{"formula": "cubic Ta3Sn(1 1 0) surface", "sg": "Pm-3n", "case": "outermost layer a half layer of Sn, subsurface Ta", "xc": "r2SCAN", "work function [eV]": 4.46}
{"formula": "Ta2CS2", "case": "two-dimensional crystal", "xc": "HSE06", "work function [eV]": 5.50}
{"formula": "tetragonal HfPt8(2 1 1) surface", "sg": "I4/mmm", "xc": "r2SCAN+rVV10", "work function [eV]": 5.10}
{"formula": "hexagonal LaAuGe(10-12) surface", "sg": "P6_3mc", "case": "outermost layer a half layer of Au, subsurface Ge and 2 La", "xc": "r2SCAN", "work function [eV]": 3.19}
{"formula": "hexagonal Y2OsGa3(21-30) surface", "sg": "P6_3/mmc", "xc": "r2SCAN", "work function [eV]": 3.52}
{"formula": "B2 CoAl(1 1 1) surface", "xc": "r2SCAN", "work function [eV]": 4.43}
{"formula": "tetragonal Ba2Ag3AlSn4(1 0 0) surface", "sg": "P-4m2", "case": "outermost layer BaAgAlSn2, subsurface BaAg2Sn2", "xc": "r2SCAN", "work function [eV]": 3.71}
{"formula": "monoclinic FeTe2(2 0 1) surface", "sg": "C2/m", "xc": "r2SCAN+rVV10", "work function [eV]": 5.01}
{"formula": "trigonal Ti2In(11-20) surface", "sg": "P-3m1", "xc": "r2SCAN", "work function [eV]": 4.39}
{"formula": "rhombohedral NiCu3(10-14) surface", "sg": "R-3m", "case": "outermost layer NiCu3, subsurface NiCu3", "xc": "r2SCAN", "work function [eV]": 4.88}
{"formula": "monoclinic Ag5BiTe6(0 1 0) surface", "sg": "C2/m", "case": "6.2 Å thick", "xc": "HSE06", "work function [eV]": 4.94}
{"formula": "trigonal Fe2Al(0001) surface", "sg": "P-3m1", "case": "5.1 Å thick", "xc": "PBEsol+SOC", "work function [eV]": 4.53}
{"formula": "Co2NbGa", "sg": "Fm-3m", "case": "(211) surface", "xc": "r2SCAN", "work function [eV]": 3.95}
{"formula": "Ti3W", "sg": "P21/m", "case": "(20-3) surface", "xc": "r2SCAN", "work function [eV]": 3.39}
{"formula": "rhombohedral Hf4C3N(01-18) surface", "sg": "R-3m", "xc": "r2SCAN", "work function [eV]": 3.24}
{"formula": "Cu2Al3", "sg": "P-3m1", "case": "(01-12) surface", "xc": "r2SCAN", "work function [eV]": 4.59}
{"formula": "hexagonal NiSb(10-10) surface", "case": "spin-paired calculation", "xc": "r2SCAN", "work function [eV]": 4.68}
{"formula": "cubic MgRh2Si(1 1 0) surface", "sg": "Fm-3m", "case": "6.3 Å thick", "xc": "r2SCAN+D3(BJ)", "work function [eV]": 4.24}
{"formula": "half-Heusler MgCuBi", "sg": "F-43m", "case": "(111) surface, ending in Mg over Cu", "xc": "r2SCAN", "work function [eV]": 3.69}
{"formula": "rhombohedral Mg4Pt2PdAu(10-10) surface", "sg": "R-3m", "case": "3.9 Å thick", "xc": "r2SCAN+SOC", "work function [eV]": 3.84}
{"formula": "tetragonal Sc2AlSi2(3 1 0) surface", "sg": "P4/mbm", "xc": "r2SCAN", "work function [eV]": 3.90}
{"formula": "Ba", "sg": "Im-3m", "case": "(100) surface, ending in Ba over Ba", "xc": "r2SCAN", "work function [eV]": 2.30, "experimental value": "Ba (Im-3m): work function 2.55 eV (photoelectric effect)"}
{"formula": "tetragonal Sc2Rh5ZnB2(2 1 0) surface", "sg": "P4/mbm", "case": "outermost layer Sc, subsurface Rh2Zn (out of Rh3Zn) and Sc", "xc": "r2SCAN", "work function [eV]": 4.08}
{"formula": "VPd6In", "sg": "P4/mmm", "case": "(001) surface, ending in 2 Pd over VPd", "xc": "r2SCAN", "work function [eV]": 4.68}
{"formula": "Ba2ZrO3", "sg": "Immm", "case": "(001) surface", "xc": "r2SCAN+rVV10", "work function [eV]": 2.10}
{"formula": "tetragonal MgPt2Si2(1 1 1) surface", "sg": "P4/nmm", "xc": "r2SCAN", "work function [eV]": 4.61}
{"formula": "cubic TmNi4In(1 1 1) surface", "sg": "F-43m", "case": "outermost layer a half layer of In, subsurface Ni", "xc": "r2SCAN", "work function [eV]": 4.05}
{"formula": "orthorhombic Ba2Bi3(0 0 1) surface", "sg": "Immm", "case": "outermost layer Ba, subsurface 3 Bi", "xc": "r2SCAN+rVV10", "work function [eV]": 1.49}
{"formula": "cubic ScCo3C(1 1 0) surface", "sg": "Pm-3m", "xc": "r2SCAN+rVV10", "work function [eV]": 4.21}
{"formula": "monoclinic TiAl5(0 1 0) surface", "sg": "C2/m", "case": "12.8 Å thick", "xc": "HSE06", "work function [eV]": 3.92}
{"formula": "B2 LaMg(1 1 0) surface", "sg": "Pm-3m", "xc": "r2SCAN", "work function [eV]": 3.13}
{"formula": "hexagonal Sc2Al(10-10) surface", "sg": "P6_3/mmc", "case": "outermost layer a half layer of Sc, subsurface ScAl", "xc": "r2SCAN", "work function [eV]": 3.42}